Sc3In2Ga3 (P-6m2) by CHGNet 0.3.0 (machine-learned potential) -> unit cell volume 169.0 Å³, number of formula units Z 1
As₄AuGa₂In (Pmm2, No. 25) by MACE-MPA-0 (machine-learned potential) -> unit cell volume 205.1 Å³, number of formula units Z 1, volume per atom 25.63 Å³
Ge₂RhZr₂ (C2/m, No. 12) by DFT (r2SCAN) -> unit cell volume 354.6 Å³, number of formula units Z 4, volume per atom 17.73 Å³
Hg₃SSe₂ (Cc, No. 9) by r²SCAN+rVV10 -> unit cell volume (Z = 4) 667.4 Å³, volume per atom 27.81 Å³
Ga2B2AsSb3 (Pm) by DFT (r2SCAN) -> unit cell volume (Z = 1) 177.5 Å³
Hf₃MnO (Pm-3m, No. 221) by AM05 -> unit cell volume 80.39 Å³, number of atoms in the cell 5, volume per atom 16.08 Å³
Pt12Sn3Pb (Im-3m) by DFT (r2SCAN) -> unit cell volume (Z = 2) 530.3 Å³
BiCu₂S₄Y (P2/m, No. 10) by DFT (r2SCAN) -> unit cell volume 171.0 Å³, number of formula units Z 1
CdI₃Li (C2/m, No. 12) by PET-MAD-S 1.6+D3(BJ) (machine-learned potential) -> unit cell volume 727.6 Å³, number of formula units Z 4, volume per atom 36.38 Å³
In₆IrO₁₂ (R-3, No. 148) by r²SCAN+rVV10 -> unit cell volume (hexagonal axes) 691.4 Å³, number of atoms in the cell 57, volume per atom 12.13 Å³
CdGeInSe₄Tl (I222, No. 23) by DFT (r2SCAN) -> unit cell volume (16 atoms) 441.2 Å³, volume per atom 27.58 Å³
In₂SbTe₂ (R-3m, No. 166) by r²SCAN+rVV10 -> unit cell volume (hexagonal axes, Z = 6) 1064 Å³